First-principles data

Ag3ScZrTe5 (C2/m) was studied in DFT-r2SCAN, where its net magnetic moment equals 0.00 μB per formula unit. Within r²SCAN+rVV10, SnS (Cmmm) is found to have a magnetic moment of 0.00 μB per formula unit.